Calculated properties

| formula | symmetry | method | remark | result |
|---|---|---|---|---|
| Mn3CoSb2Te2 | P2/m | r2SCAN+rVV10 | - | total spin moment 13.16 μB/formula unit |
| Li$_4$BaZn | Cmmm | DFT (r2SCAN) | the magnetic order is undecided | total spin moment 0.33 μB per formula unit |
| PuIn3 | Pm-3m | DFT (r2SCAN) | - | magnetic moment 0.00 μB/formula unit |
| Sr$_3$Ti$_2$O$_6$ | Immm | r2SCAN+U | - | net moment 0.00 μB/formula unit |
| Nb$_2$FeB$_2$ | Cmmm | DFT (r2SCAN) | - | net moment 2.12 μB/formula unit |
| FeAl | Pm$\bar{3}$m | MS2 | other calculations of this phase find no net moment | net moment 0.56 μB per formula unit |
| Ag$_4$P$_2$O$_7$ | Cm | DFT (r2SCAN) | - | total magnetic moment per formula unit 0.00 μB |
| 211 MAX phase Nb$_2$AlC | - | DFT (r2SCAN) | - | magnetic moment 0.00 μB per formula unit |
| Co$_2$AgSn | P4/mmm | MS0 | another spin order may be lower | magnetic moment 2.93 μB per formula unit |
| GdPt2Cd5 | Amm2 | DFT (r2SCAN) | the magnetic order is undecided | total magnetic moment per formula unit 0.00 μB |
| K$_3$Co$_2$Cl$_2$F$_5$ | Imm2 | r2SCAN+U | - | net magnetic moment 0.00 μB per formula unit |
| rock-salt NdSe | Fm-3m | DFT (PBE) | other calculations of this phase find no net moment | magnetic moment per formula unit 3.73 μB |
| Sn$_3$TeI$_2$Br$_2$ | P$\bar{3}$m1 | r2SCAN+rVV10 | - | total magnetic moment 0.00 μB/formula unit |
| Cr$_3$Ni$_3$Pd | I4mm | DFT (r2SCAN) | - | magnetic moment 0.98 μB/formula unit |
| NaLiZnS$_2$ | P3m1 | DFT (r2SCAN) | - | magnetic moment 0.00 μB/formula unit |
| BaSrZrO$_4$ | Cmcm | DFT (r2SCAN) | - | magnetic moment 0.00 μB per formula unit |